Within DFT-r2SCAN, Na2SiN2 (Ibam) is found to have a cell volume V (20 atoms) of 247.8 Å³ and a volume per atom of 12.39 Å³. Within r2SCAN+D3(BJ), Mo₈Se₃Te (P3m1) is found to have a cell volume of 206.2 Å³ and a number of formula units Z of 1. Within PET-OMat-S (machine-learned potential), ScF₃ (R-3c) is found to have a volume of the unit cell (hexagonal axes) of 402.6 Å³ and a number of formula units Z of 6. SrBiO3 (R-3) was studied in DFT-r2SCAN, where its unit cell volume (hexagonal axes, 30 atoms) equals 470.2 Å³ and its volume per atom equals 15.67 Å³. MgHfO₃ (R3c) was studied in SevenNet-0 (machine-learned potential), where its cell volume (hexagonal axes) equals 349.3 Å³, its number of formula units Z equals 6 and its volume per atom equals 11.64 Å³. Ti₆CoNi₂Pd₃ (Cmmm) was studied in DFT-r2SCAN, where its volume of the conventional unit cell (Z = 2) equals 340.9 Å³ and its volume per atom equals 14.20 Å³. Within HSEsol, Ta₃V₂ (I4/mmm) is found to have a cell volume (Z = 2) of 157.9 Å³. PbSiGe6 (I-4) was studied in PET-OMAD-S (machine-learned potential), where its unit-cell volume equals 388.6 Å³, its number of formula units Z equals 2 and its volume per atom equals 24.29 Å³. Within r2SCAN+D3(BJ)-ATM, InAl₂P₂As (P3m1) is found to have a unit cell volume of 136.5 Å³ and a number of atoms in the cell of 6. YCrTeO₆ (P-31c) was studied in r2SCAN+U, where its volume of the unit cell (18 atoms) equals 220.9 Å³ and its volume per atom equals 12.27 Å³. Within DFT-r2SCAN, Ca₃HgO (Pm-3m) is found to have a unit cell volume (5 atoms) of 111.8 Å³. Cd₆S₅Se (P-3m1) was studied in DFT-r2SCAN, where its conventional cell volume (Z = 1) equals 248.5 Å³ and its volume per atom equals 20.71 Å³. MgTa₂S₄ (Pnnm) was studied in DFT-r2SCAN, where its volume of the unit cell (14 atoms) equals 250.2 Å³. Within DFT-r2SCAN, NbCoP2 (P63/mmc) is found to have a unit cell volume of 110.4 Å³ and a number of atoms in the cell of 8. Na2O (Fm-3m) was studied in DFT-PBE, where its unit cell volume equals 176.4 Å³, its number of atoms in the cell equals 12 and its volume per atom equals 14.70 Å³. anatase TiO₂ was studied in PET-OMAD-S (machine-learned potential), where its cell volume V (Z = 4) equals 135.5 Å³ and its volume per atom equals 11.29 Å³.